Computed values

Compound & Symmetry & Method & Result \\
\hline
orthorhombic Fe5CuAl6 & Cmmm, orthorhombic & r2SCAN & zz component of the Cu electric-field-gradient tensor in its principal axis system 2.92 ×10²¹ V/m²; η_Q(Cu) 0.29; magnitude of the Cu quadrupole coupling constant 15.5 MHz; highest-frequency Cu NQR line 7.88 MHz \\
hexagonal RbK4AuP2 & P6_3/mmc, hexagonal & r2SCAN+rVV10 & zz component of the Rb electric-field-gradient tensor in its principal axis system 4.70 ×10²¹ V/m²; η_Q(Rb) 0.00; magnitude of the Rb quadrupole coupling constant 15.2 MHz; highest-frequency Rb NQR line 7.59 MHz; zz component of the P electric-field-gradient tensor in its principal axis system 2.66 ×10²¹ V/m²; η_Q(P) 0.00 \\
VWCoIr & Pmmm & r2SCAN & zz component of the V electric-field-gradient tensor in its principal axis system 2.60 ×10²¹ V/m²; η_Q(V) 0.96; magnitude of the V quadrupole coupling constant 3.26 MHz; highest-frequency V NQR line 0.630 MHz; zz component of the W electric-field-gradient tensor in its principal axis system -6.15 ×10²¹ V/m² \\
monoclinic C14H10CdN12S2 & P2_1/c, monoclinic & r2SCAN+rVV10 & zz component of the Cd electric-field-gradient tensor in its principal axis system 4.94 ×10²¹ V/m²; η_Q(Cd) 0.44; zz component of the S electric-field-gradient tensor in its principal axis system 21.3 ×10²¹ V/m²; η_Q(S) 0.21; magnitude of the S quadrupole coupling constant 35.7 MHz; highest-frequency S NQR line 18.0 MHz \\
cubic PdZr6Cl15 & Im-3m, cubic & r2SCAN+rVV10 & zz component of the Pd electric-field-gradient tensor in its principal axis system 0.00 ×10²¹ V/m²; zz component of the Zr electric-field-gradient tensor in its principal axis system -6.81 ×10²¹ V/m²; η_Q(Zr) 0.00; magnitude of the Zr quadrupole coupling constant 29.0 MHz; highest-frequency Zr NQR line 8.70 MHz \\
La2Pt4AlSn3 & P-4m2 & r2SCAN & zz component of the La electric-field-gradient tensor in its principal axis system 3.60 ×10²¹ V/m²; η_Q(La) 0.58; magnitude of the La quadrupole coupling constant 18.0 MHz; highest-frequency La NQR line 3.71 MHz; zz component of the Al electric-field-gradient tensor in its principal axis system -0.96 ×10²¹ V/m²; η_Q(Al) 0.00 \\
orthorhombic RbLaZnS3 & Cmcm, orthorhombic & r2SCAN+rVV10 & zz component of the Rb electric-field-gradient tensor in its principal axis system -0.60 ×10²¹ V/m²; η_Q(Rb) 0.31; magnitude of the Rb quadrupole coupling constant 1.93 MHz; highest-frequency Rb NQR line 0.982 MHz; zz component of the La electric-field-gradient tensor in its principal axis system 8.28 ×10²¹ V/m²; η_Q(La) 0.15 \\
Y2Ge2O7 & C2/m & r2SCAN & zz component of the Y electric-field-gradient tensor in its principal axis system 8.17 ×10²¹ V/m²; η_Q(Y) 0.82; zz component of the Ge electric-field-gradient tensor in its principal axis system 6.17 ×10²¹ V/m²; η_Q(Ge) 0.23; magnitude of the Ge quadrupole coupling constant 29.2 MHz; highest-frequency Ge NQR line 4.85 MHz \\
orthorhombic La3Rh2Ga2 & Pbcm, orthorhombic & r2SCAN & zz component of the Rh electric-field-gradient tensor in its principal axis system 15.5 ×10²¹ V/m²; η_Q(Rh) 0.27 \\
Ba3P2 & P-3m1 & r2SCAN+rVV10 & zz component of the P electric-field-gradient tensor in its principal axis system 0.184 ×10²¹ V/m²; η_Q(P) 0.00 \\
La2Mg4RuCu & Amm2 & r2SCAN & zz component of the Ru electric-field-gradient tensor in its principal axis system 13.0 ×10²¹ V/m²; η_Q(Ru) 0.66; magnitude of the Ru quadrupole coupling constant 144 MHz; highest-frequency Ru NQR line 40.3 MHz; zz component of the Cu electric-field-gradient tensor in its principal axis system 5.41 ×10²¹ V/m²; η_Q(Cu) 0.02 \\
tetragonal LaRhGa & P4/nmm, tetragonal & r2SCAN & zz component of the Ga electric-field-gradient tensor in its principal axis system -2.42 ×10²¹ V/m²; η_Q(Ga) 0.00; magnitude of the Ga quadrupole coupling constant 9.99 MHz; highest-frequency Ga NQR line 4.99 MHz \\
Sr2Pd5In3 & Ibam & r2SCAN & zz component of the Sr electric-field-gradient tensor in its principal axis system -0.77 ×10²¹ V/m²; η_Q(Sr) 0.96; magnitude of the Sr quadrupole coupling constant 5.65 MHz; highest-frequency Sr NQR line 0.866 MHz \\
orthorhombic La2Pd3Ga & Fmmm, orthorhombic & r2SCAN & zz component of the Ga electric-field-gradient tensor in its principal axis system 11.8 ×10²¹ V/m²; η_Q(Ga) 0.12; magnitude of the Ga quadrupole coupling constant 48.9 MHz; highest-frequency Ga NQR line 24.5 MHz \\
monoclinic SrLaIr & P2_1/m, monoclinic & r2SCAN & zz component of the Sr electric-field-gradient tensor in its principal axis system 4.82 ×10²¹ V/m²; η_Q(Sr) 0.02; magnitude of the Sr quadrupole coupling constant 35.5 MHz; highest-frequency Sr NQR line 5.92 MHz; zz component of the La electric-field-gradient tensor in its principal axis system 3.67 ×10²¹ V/m² \\
tetragonal Ba2CaPd4Ge3 & P-4m2, tetragonal & r2SCAN & zz component of the Ba electric-field-gradient tensor in its principal axis system -6.67 ×10²¹ V/m²; η_Q(Ba) 0.11; magnitude of the Ba quadrupole coupling constant 38.1 MHz; highest-frequency Ba NQR line 19.1 MHz; zz component of the Ca electric-field-gradient tensor in its principal axis system 3.98 ×10²¹ V/m²; η_Q(Ca) 0.00 \\
K6PbBr8 & R-3 & r2SCAN+rVV10 & zz component of the K electric-field-gradient tensor in its principal axis system -0.64 ×10²¹ V/m²; η_Q(K) 0.76; magnitude of the K quadrupole coupling constant 0.937 MHz; highest-frequency K NQR line 0.511 MHz; zz component of the Pb electric-field-gradient tensor in its principal axis system 1.29 ×10²¹ V/m²; η_Q(Pb) 0.00 \\
Cs2In2(Te4O10)(TeO3)2 & P-1 & r2SCAN & zz component of the Cs electric-field-gradient tensor in its principal axis system 5.52 ×10²¹ V/m²; η_Q(Cs) 1; magnitude of the Cs quadrupole coupling constant 0.458 MHz; highest-frequency Cs NQR line 0.088 MHz \\
hexagonal Nd3WO6(BO3) & P6_3, hexagonal & r2SCAN & zz component of the W electric-field-gradient tensor in its principal axis system -26.9 ×10²¹ V/m²; η_Q(W) 0.00; zz component of the B electric-field-gradient tensor in its principal axis system 2.71 ×10²¹ V/m²; η_Q(B) 0.00; magnitude of the B quadrupole coupling constant 2.66 MHz; highest-frequency B NQR line 1.33 MHz \\
Y2GaSnGe & Pmmn & r2SCAN & zz component of the Sn electric-field-gradient tensor in its principal axis system -20.1 ×10²¹ V/m²; η_Q(Sn) 0.74; zz component of the Ge electric-field-gradient tensor in its principal axis system -10.5 ×10²¹ V/m²; η_Q(Ge) 0.75; magnitude of the Ge quadrupole coupling constant 50.0 MHz; highest-frequency Ge NQR line 7.94 MHz \\
tetragonal SrScMgPt2 & I-4m2, tetragonal & r2SCAN & zz component of the Sr electric-field-gradient tensor in its principal axis system 4.94 ×10²¹ V/m²; η_Q(Sr) 0.00; magnitude of the Sr quadrupole coupling constant 36.5 MHz; highest-frequency Sr NQR line 6.08 MHz; zz component of the Sc electric-field-gradient tensor in its principal axis system 1.96 ×10²¹ V/m²; η_Q(Sc) 0.00 \\
rhombohedral Ti2InC & R-3m, rhombohedral & r2SCAN & zz component of the Ti electric-field-gradient tensor in its principal axis system 2.73 ×10²¹ V/m²; η_Q(Ti) 0.00; magnitude of the Ti quadrupole coupling constant 16.3 MHz; highest-frequency Ti NQR line 3.50 MHz; zz component of the In electric-field-gradient tensor in its principal axis system -25.2 ×10²¹ V/m²; η_Q(In) 0.00 \\
triclinic ZnGa2SeS3 & P1, triclinic & r2SCAN & zz component of the Zn electric-field-gradient tensor in its principal axis system 0.99 ×10²¹ V/m²; η_Q(Zn) 0.74; magnitude of the Zn quadrupole coupling constant 2.91 MHz; highest-frequency Zn NQR line 0.803 MHz; zz component of the Se electric-field-gradient tensor in its principal axis system -19.6 ×10²¹ V/m²; η_Q(Se) 0.55 \\
trigonal TlPbYBr6 & P-31c, trigonal & r2SCAN+rVV10 & zz component of the Br electric-field-gradient tensor in its principal axis system -11.6 ×10²¹ V/m²; η_Q(Br) 0.22; magnitude of the Br quadrupole coupling constant 86.4 MHz; highest-frequency Br NQR line 43.5 MHz \\